First-principles data

Cd1 Mg1 S2 (space group #156), +3% uniaxial deformation along [0001] by GW (G0W0 from PBE) → calculated smallest direct gap 3.054 eV
C3 Hf1 Ti2 (space group #139) by PET-MAD-S 1.6 (machine-learned potential) → shear modulus (Hill average) 173.6 GPa, Young's modulus (Hill average) 413.9 GPa, elastic constant C11 454.4 GPa, elastic constant C12 125.7 GPa, elastic constant C13 92.70 GPa, elastic constant C33 486.4 GPa
K2 Ni1 Se2 (space group #72), double counting: following, kelvin: 600 by PBEsol+DMFT at 600 K → magnetic ions' share of the states at the poorer edge of the gap by DMFT, taken as 0 if there is no gap or a wide band sets it 0.0 %
Ba2 H1 O6 Sr1 Ta1 (space group #1) by r2SCAN meta-GGA → density 6.35 g/cm³, energy above competing phases 25 meV/atom, cohesive energy 5.94 eV/atom
B4 zinc oxide, ε_biax = +3.6% in the (0001) plane, all other strains zero by HSE06@PBE → calculated smallest direct gap 2.436 eV; vs expt.: unstrained ZnO (wurtzite, P63mc): band gap 3.37 eV (bulk)
I2 La3 Te4 Th2 (space group #166) by vdW-DF3-opt2 → net magnetic moment 0.00 μB/atom
PtNiGeSi (space group Pmc21), (010) surface, 6.0 Å film by MACE-MPA-0 (machine-learned potential) → surface energy 1.45 J/m2
In1 K1 Te2 (space group #119) by r²SCAN+rVV10 → density 4.74 g/cm³, energy above competing phases 63 meV/atom, cohesive energy 2.96 eV/atom